DFT results

Q: What does r2SCAN+rVV10 give for monoclinic RbNaBeCl₄ (P2₁/m)?
A: The mean Bader charge (Rb) is 0.88 e, the mean Bader charge (Na) is 0.89 e, the mean Bader charge (Be) is 1.72 e and the mean Bader charge (Cl) is -0.87 e.

Task: estimate the DFT (r2SCAN) result for monoclinic La₃RhGa (C2/m).
Answer: mean Bader charge (La) 1.03 e, mean Bader charge (Rh) -1.57 e and mean Bader charge (Ga) -1.53 e

Q: What does r2SCAN+rVV10 give for triclinic C₇H₅NO₅ (P-1)?
A: The mean Bader charge (C) is 0.38 e, the mean Bader charge (H) is 0.34 e, the mean Bader charge (O) is -0.93 e and the mean Bader charge (N) is 0.34 e.

Q: What does r2SCAN+rVV10 give for Cs6SrI8 (R-3)?
A: The mean Bader charge (Cs) is 0.82 e, the mean Bader charge (Sr) is 1.54 e and the mean Bader charge (I) is -0.80 e.

Task: estimate the DFT (r2SCAN) result for rhombohedral Mg₂FeCo₃ (R-3m).
Answer: mean Bader charge (Mg) 1.58 e, mean Bader charge (Fe) -0.51 e and mean Bader charge (Co) -0.88 e

Q: What does DFT (r2SCAN) give for orthorhombic Ba₄PtSi₃ (Pmm2)?
A: The mean Bader charge (Ba) is 1.14 e, the mean Bader charge (Pt) is -1.93 e and the mean Bader charge (Si) is -0.87 e.

Q: What does r2SCAN+rVV10 give for monoclinic Tl₃IBrF (P2₁/m)?
A: The mean Bader charge (Tl) is 0.68 e, the mean Bader charge (I) is -0.60 e, the mean Bader charge (Br) is -0.65 e and the mean Bader charge (F) is -0.80 e.

Task: estimate the DFT (r2SCAN) result for trigonal BaGeTeO₆ (P312).
Answer: mean Bader charge (Ba) 1.71 e, mean Bader charge (Ge) 2.53 e, mean Bader charge (Te) 3.41 e and mean Bader charge (O) -1.27 e

Q: What does DFT (r2SCAN) give for orthorhombic Gd₃Ni (Pnma)?
A: The mean Bader charge (Gd) is 0.67 e and the mean Bader charge (Ni) is -2.00 e.

Task: estimate the DFT (r2SCAN) result for orthorhombic TiP₂ (Pnma).
Answer: mean Bader charge (Ti) 1.51 e and mean Bader charge (P) -0.75 e

Q: What does DFT (r2SCAN) give for Pr₂Sn₂O₇ pyrochlore?
A: The mean Bader charge (Pr) is 2.24 e, the mean Bader charge (Sn) is 2.57 e and the mean Bader charge (O) is -1.37 e.

Task: estimate the DFT (r2SCAN) result for hexagonal LaHg₃ (P6₃/mmc).
Answer: mean Bader charge (La) 1.56 e and mean Bader charge (Hg) -0.52 e

Task: estimate the r2SCAN+rVV10 result for rhombohedral Rb₂SrNb₆Cl₁₈ (R-3).
Answer: mean Bader charge (Rb) 0.88 e, mean Bader charge (Sr) 1.64 e, mean Bader charge (Nb) 1.39 e and mean Bader charge (Cl) -0.65 e

Q: What does r2SCAN+U give for triclinic Mn₅Si₄O₁₄ (P-1)?
A: The mean Bader charge (Mn) is 1.68 e, the mean Bader charge (Si) is 3.32 e and the mean Bader charge (O) is -1.55 e.

Task: estimate the r2SCAN+U result for triclinic FeAl₂(PO₄)₃ (P1).
Answer: mean Bader charge (Fe) 1.97 e, mean Bader charge (Al) 2.60 e, mean Bader charge (P) 3.93 e and mean Bader charge (O) -1.58 e

Q: What does DFT (r2SCAN) give for trigonal TiNi (P31m)?
A: The mean Bader charge (Ti) is 1.28 e and the mean Bader charge (Ni) is -1.28 e.

Q: What does DFT (r2SCAN) give for trigonal Ca₃LaIr₈ (P3m1)?
A: The mean Bader charge (Ca) is 1.37 e, the mean Bader charge (La) is 1.51 e and the mean Bader charge (Ir) is -0.70 e.

Task: estimate the r2SCAN+U result for monoclinic Sr₂UMoO₆ (P2₁/c).
Answer: mean Bader charge (Sr) 1.62 e, mean Bader charge (U) 2.73 e, mean Bader charge (Mo) 1.98 e and mean Bader charge (O) -1.33 e

Q: What does DFT (r2SCAN) give for monoclinic LiYbBO₃ (P2₁/c)?
A: The mean Bader charge (Li) is 0.89 e, the mean Bader charge (Yb) is 1.66 e, the mean Bader charge (B) is 2.38 e and the mean Bader charge (O) is -1.64 e.

Q: What does r2SCAN+rVV10 give for hexagonal Pd₂SbTe₂ (P6₃/mmc)?
A: The mean Bader charge (Pd) is -0.31 e, the mean Bader charge (Sb) is 0.52 e and the mean Bader charge (Te) is 0.05 e.

Q: What does DFT (r2SCAN) give for SrPdZnSb2 (P4/nmm)?
A: The mean Bader charge (Sr) is 1.45 e, the mean Bader charge (Pd) is -0.74 e, the mean Bader charge (Zn) is 0.19 e and the mean Bader charge (Sb) is -0.45 e.

Task: estimate the DFT (r2SCAN) result for La2PdAu3Si4 (P-4m2).
Answer: mean Bader charge (La) 1.62 e, mean Bader charge (Pd) -0.73 e, mean Bader charge (Au) -1.30 e and mean Bader charge (Si) 0.35 e

Q: What does DFT (r2SCAN) give for monoclinic La₂IrGa₂ (C2/m)?
A: The mean Bader charge (La) is 1.39 e, the mean Bader charge (Ir) is -1.61 e and the mean Bader charge (Ga) is -0.59 e.

Q: What does r2SCAN+U+rVV10 give for TlCaMnCl6 (P-3)?
A: The mean Bader charge (Tl) is 1.09 e, the mean Bader charge (Ca) is 1.60 e, the mean Bader charge (Mn) is 1.46 e and the mean Bader charge (Cl) is -0.69 e.